According to DFT-r2SCAN, SrMgAg2Sn2 [P-3m1] has a nearest neighbours (Ag–Sn) of 2.77 Å, a nearest neighbours (Mg–Ag) of 2.97 Å and a nearest neighbours (Sr–Sn) of 3.42 Å.
At the r2SCAN+rVV10 level, P4/mmm MnAl(001) on Fm-3m Co2FeSi(100) shows a shortest distance across of 2.54 Å.
At the DFT-r2SCAN level, LaNi2Al2 intermetallic [P4/nmm, tetragonal] shows a field gradient Vzz (La) of 2.57 ×10²¹ V/m², a field gradient's asymmetry (La) of 0.00, a quadrupole coupling size (La) of 12.8 MHz and a highest NQR line (La) of 2.74 MHz.
At the DFT-PBEsol level, Zr2Ni3P3 (zirconium nickel phosphide) [Pnma, orthorhombic] shows a phonon-limited resistivity at 300 K of 78.0 μΩ cm.
At the HSE06+D3(BJ) level, ZrPt2Se3Te3 [P3m1] shows a volume of 22.4 Å³/atom.
According to DFT-r2SCAN, Nb2O3 (niobium oxide) [R-3, rhombohedral] has an energy above hull of 0.0 meV/atom, a cohesive energy of 6.86 eV/atom and a density of 5.69 g/cm³.
According to r2SCAN+U, CrTa2O5N [C2/m] has a sizes of spin moments (with spin-orbit coupling, Cr) of 2.44 μB.
According to r2SCAN with HSE06 band edges, a vacant Mg site (Va(Mg)) in Mg2VN3 (magnesium vanadium nitride) [Cmc21, orthorhombic] has an emission width at 300 K (electron capture at charge -1) of 0.51 eV.
At the r2SCAN+rVV10 level, KTl2PaI8 (potassium thallium protactinium iodide) [P2/m, monoclinic] shows an energy above hull of 58 meV/atom, a cohesive energy of 2.99 eV/atom, a density of 4.92 g/cm³ and a formation energy with spin-orbit coupling of -0.961 eV/atom.
According to G0W0@r2SCAN, before the exciton, MgHfO3 (magnesium hafnium oxide) [R3c, rhombohedral] has a computed band gap by G0W0, before the exciton of 7.66 eV.
According to r2SCAN, from the Fermi surface, Y4PtZn intermetallic [F-43m, cubic] has a mean plasma frequency of 1.51 eV.
According to DFT-r2SCAN, CuHF3 [P21/c, monoclinic] has an electron mass (along c) of 12 m_e and an electron mass (normal to the bc plane) of 46 m_e.
According to DFT-r2SCAN, YRuAl [Pbcm] has an electrons per atom (filled shells, Y 4d) of 1.9, a band centre from the Fermi level (filled shells, Y 4d) of -2.04 eV, an electrons per atom (filled shells, Ru 4d) of 7.6, a band centre from the Fermi level (filled shells, Ru 4d) of -2.01 eV, an electrons per atom (filled shells, Al 3p) of 2.1 and a band centre from the Fermi level (filled shells, Al 3p) of -2.94 eV.
According to DFT-PBEsol, CoAl7 intermetallic [Fm-3m, cubic] (in the CoPd7 lattice) has a lowest optical phonon at the zone centre (negative if imaginary) of 101.3 cm⁻¹.
According to r2SCAN+rVV10, HgIn2ThI6 (mercury indium thorium iodide) [R3, rhombohedral] has an electrons per atom (filled shells, Th 5f) of 0.6, a band centre from the valence band top (filled shells, Th 5f) of -1.87 eV, an electrons per atom (filled shells, I 5p) of 5.2 and a band centre from the valence band top (filled shells, I 5p) of -2.38 eV.
According to DFT-PBEsol, Cs2SeCl2Br4 [I4/mmm, tetragonal] has a computed band gap of 1.76 eV.
At the DFT-HSE06 level, Sr2LuBiO6 (strontium lutetium bismuth oxide) [C2/m, monoclinic] ((010) biaxial strain, ε = -1.6%) shows a lattice constant a of 10.02 Å, a lattice constant b of 5.983 Å, a lattice constant c of 5.833 Å, a density of 7.616 g/cm³, a mean distance to the nearest neighbour of 2.160 Å and a shortest distance from Lu to its first shell of neighbours of 2.179 Å.
At the r2SCAN+rVV10 with HSE06 band edges level, Ag on Sn's site in Ag2BeSnSe4 [I-4] shows a unpaired electrons (charge 0) of 1 and a unpaired electrons (charge -2) of 1.
At the r2SCAN+rVV10 level, Rb2DyAcSe4 (rubidium dysprosium actinium selenide) [P2/m, monoclinic] shows an electron mass (along b) of 0.49 m_e, an electron mass (along a) of 0.53 m_e and an electron mass (normal to the ab plane) of 0.76 m_e.
At the DFT-r2SCAN level, Na2GaH5 (sodium gallium hydride) [I41/amd, tetragonal] shows a bulk modulus of 17 GPa.
At the DFT-HSE06 level, LiAgBiAsO6 [R3] shows a volume of 13.3 Å³/atom.
At the DFT-r2SCAN level, Ba2PuHfN4 (barium plutonium hafnium nitride) [P4mm, tetragonal] shows a sizes of spin moments (with spin-orbit coupling, Pu) of 3.20 μB and a net spin moment (with spin-orbit coupling) of 3.84 μB per formula unit.
According to DFT-r2SCAN, Cu3Co3Te8 (copper cobalt telluride) [R-3m, rhombohedral] has a states at the Fermi level of 0.40 per eV per atom.
At the DFT-r2SCAN level, UBC [Cmcm, orthorhombic] shows a net moment of 0.00 μB/atom.